DFT results

Mg4Bi2O (space group I4/mmm) / LDA / volume per atom 19.5 Å3/atom
trigonal Ga3In5Te4Se4 (space group P3m1), under an applied pressure of 4 GPa / HSE06+D3 / volume per atom 27.5 Å3/atom
rhombohedral Li8SnO6 (octalithium stannate) (space group R-3) / r2SCAN / E_above_hull 0.0 meV per atom / atomization energy per atom 4.23 eV atom⁻¹ / mass per unit volume 3.45 g/cc / DFT+SOC formation energy -2.031 eV atom⁻¹
LaPO4 (space group P21/c) / r2SCAN / elastic tensor component C46 -12.2 GPa